IrSb3S6 (space group P2_1/m) | r2SCAN+rVV10 | bulk modulus K: 38 GPa
Mn5Co6As (space group Cmmm) | r²SCAN | bulk modulus K: 205 GPa
α-CdSO4 | r²SCAN | bulk modulus K: 69 GPa
Ta8Ni (space group I4/mmm) | r²SCAN | bulk modulus K: 204 GPa
BaP2 (space group P2_1/c) | r2SCAN+rVV10 | bulk modulus K: 42 GPa
Zr2Zn3In3 (space group Pmmm) | r²SCAN | bulk modulus K: 99 GPa
La2RuAuN (space group P4/mmm) | r²SCAN | bulk modulus K: 110 GPa
GaAlBi2 (space group Aem2) | MACE-MPA-0 (machine-learned potential) | bulk modulus K: 46 GPa
TaVFe2 (space group P4/mmm) | r²SCAN | bulk modulus K: 144 GPa
CuCo2(PO4)2 (space group P2_1/c) | r2SCAN+U | bulk modulus K: 82 GPa
NiPt2Zn (space group Cmmm) | r²SCAN | bulk modulus K: 213 GPa
MgNbRu2 (space group P4/mmm) | r²SCAN | bulk modulus K: 176 GPa
cubic Laves phase YAl2 | r²SCAN | bulk modulus K: 86 GPa [lab value: bulk modulus = 80 GPa]
MoNi3 (space group P6_3/mmc) | PET-OMat-S (machine-learned potential) | bulk modulus K: 225 GPa
Sr2OsH6 (space group Fm-3m) | r²SCAN | bulk modulus K: 54 GPa
Y2ZrRh3 (space group P-3m1) | r²SCAN | bulk modulus K: 132 GPa
Hg2P3Br (space group Pbcn) | r²SCAN | bulk modulus K: 50 GPa
RbKTe (space group P4/nmm) | PET-OMat-S (machine-learned potential) | bulk modulus K: 12 GPa
orthorhombic perovskite CaVO3 | r2SCAN+U | bulk modulus K: 186 GPa
TaTe4I (space group P-1) | r2SCAN+rVV10 | bulk modulus K: 21 GPa
GaZrSbO6 (space group P4_2nm) | r²SCAN | bulk modulus K: 210 GPa
CaPb3Te4 (space group Pm-3m) | r²SCAN | bulk modulus K: 42 GPa
Sr2FeRhO6 (space group Fm-3m) | r2SCAN+U | bulk modulus K: 172 GPa
Ni3PdCu (space group Cmcm) | MACE-MPA-0 (machine-learned potential) | bulk modulus K: 173 GPa
BaMg3Zn2 (space group C2/m) | r²SCAN | bulk modulus K: 35 GPa
TiIrAgAl6 (space group P4mm) | PET-OMat-S (machine-learned potential) | bulk modulus K: 91 GPa
Ta3Te2 (space group P4/nmm) | r2SCAN+rVV10 | bulk modulus K: 63 GPa
Ca2PdAu (space group Fm-3m) | PBEsol | bulk modulus K: 60 GPa
BaRhIrSn2 (space group I-4m2) | PBEsol | bulk modulus K: 78 GPa
AuSiAs (space group C2) | r²SCAN | bulk modulus K: 86 GPa
ScTiIr (space group Pnma) | r²SCAN | bulk modulus K: 138 GPa
CaMnP2O7 (space group P-1) | r2SCAN+U | bulk modulus K: 70 GPa